First-principles data

- KLaTi₂O₆ (space group Imm2): DFT-PBEsol (remark: without LO-TO splitting) highest zone-center phonon frequency 804 cm⁻¹
- In2Ti2O7 (space group C2/m): DFT-PBEsol (remark: without LO-TO splitting) highest zone-center phonon frequency 864 cm⁻¹